formula  symmetry  system  method  remark  result  observed
MgCdS2  R-3m  (11-20) surface, 15.2 Å film  r2SCAN  -  surface electron affinity (EA) 3.99 eV  -
Sc3In2N5  I4/mmm, no. 139  (110)-oriented surface, 6.8 Å thick  LDA  -  surface electron affinity (EA) 3.73 eV  -
dibismuth tritelluride  R-3m, no. 166  2D sheet, layer number N = 1  PBE+D3(BJ)  -  surface electron affinity (EA) 4.30 eV  Bi2Te3 (R-3m): surface electron affinity 5.2 eV
wurtzite AlN  P63mc  (10-10) surface, 16.3 Å film  PBE  -  surface electron affinity (EA) 2.91 eV  AlN (P63mc): surface electron affinity 1.9 eV
SnSe2  -  sheet  rev-vdW-DF2  -  electron affinity (EA) 5.44 eV  -
rhombohedral diantimony triselenide  -  2D sheet, 3 ML  PBE+D3(BJ)  -  surface electron affinity (EA) 4.93 eV  Sb2Se3 (Pnma): surface electron affinity 4.15 eV
CdZn4Se5  R3m, no. 160  (11-20)-oriented surface, 8.1 Å thick  PBEsol  -  surface electron affinity (EA) 3.98 eV  -
aluminum(III) oxide  -  slab model of the (0001) surface, thickness ≈ 11 Å, Y substituted for the outermost Al  PBEsol  -  electron affinity (EA) 1.08 eV  -
LaYO3  P3m1  (11-20) surface, 3.8 Å film  PBE  -  surface electron affinity (EA) 1.42 eV  -
GeSi3  Cmcm, no. 63  (001)-oriented surface, slab thickness 7.8 Å, H-passivated  PBEsol  -  surface electron affinity (EA) 3.52 eV  -
Ga4P2AsSb  R3m  (11-20) surface, 10.2 Å film  PBE0  -  surface electron affinity (EA) 3.64 eV  -
InAlP2  P3m1  (11-20) surface, 6.0 Å film  LDA  -  surface electron affinity (EA) 4.69 eV  -
Ga2O3  -  (100) film, about 12 Å thick, with In for the outermost Ga  AM05  -  electron affinity (EA) 4.80 eV  -
Mo3S4Se2  Cm, no. 8  2D sheet, 2 ML  LDA  doubtful  surface electron affinity (EA) 4.40 eV  -
WRuO4  P-421m  (100) surface, 9.5 Å film  PBEsol  -  surface electron affinity (EA) 5.58 eV  -
aluminium arsenide  -  (110)-oriented surface, 6.1 Å thick  PBE  -  surface electron affinity (EA) 5.02 eV  AlAs (F-43m): surface electron affinity 3.5 eV (300 K)